Computed values

Co2 K6 O5 [P4<sub>2</sub>/mnm] was studied in r2SCAN+U, where its volume of the unit cell (Z = 2) equals 510.6 Å³ and its volume per atom equals 19.64 Å³.
Within DFT (LDA), Bi2 Pb3 Te6 [R-3m] is found to have a volume of the unit cell (hexagonal axes, Z = 3) of 1083 Å³ and a volume per atom of 32.81 Å³.
As4 Ga1 In4 N1 [I4mm] was studied in SevenNet-l3i5 (machine-learned potential), where its volume of the unit cell equals 436.0 Å³ and its number of atoms in the cell equals 20.
Within PET-OMat-S (machine-learned potential), Ir4 Sc1 Y3 [P4/mmm] is found to have a volume of the unit cell (Z = 1) of 154.6 Å³.
Within WC, beta-trilithium nitride is found to have a volume of the unit cell (Z = 2) of 70.41 Å³.
tiemannite (mercury(II) selenide) was studied in DFT (r2SCAN), where its volume of the unit cell equals 236.4 Å³ and its number of atoms in the cell equals 8.
ordered Sr<sub>0.5</sub>Ca<sub>0.5</sub>O [R-3m] was studied in rigid-ion Morse (force field), where its volume of the unit cell (hexagonal axes) equals 182.4 Å³ and its number of atoms in the cell equals 12.
LaBiSe3 [P21/m] was studied in r2SCAN+D4, where its volume of the unit cell (10 atoms) equals 268.1 Å³.
Al1 B16 Cr4 Mn3 [P3m1] was studied in revTPSS, where its volume of the unit cell (Z = 1) equals 188.4 Å³.
Within r2SCAN+D4, silver sulfoiodide [R3] is found to have a volume of the unit cell (hexagonal axes) of 347.2 Å³ and a number of atoms in the cell of 15.
Within SevenNet-0 (machine-learned potential), NiAs-type titanium monosulphide is found to have a volume of the unit cell (4 atoms) of 59.65 Å³.
Within DFT-PBEsol, Al3 Ge2 Mg3 Pd1 [P-62m] is found to have a volume of the unit cell (9 atoms) of 157.3 Å³.
TiCuNi4 [R3m] was studied in SevenNet-l3i5 (machine-learned potential), where its volume of the unit cell (hexagonal axes) equals 216.0 Å³ and its number of atoms in the cell equals 18.
Ba6In2O [P21/c] was studied in DFT (r2SCAN), where its volume of the unit cell equals 723.1 Å³ and its number of atoms in the cell equals 18.
Pt1 Ru2 Ta3 [Pmma] was studied in DFT (r2SCAN), where its volume of the unit cell (12 atoms) equals 192.0 Å³ and its volume per atom equals 16.00 Å³.
Sn8Si7C [R3m] was studied in PET-OMAD-S (machine-learned potential), where its volume of the unit cell (hexagonal axes) equals 1218 Å³, its number of atoms in the cell equals 48 and its volume per atom equals 25.38 Å³.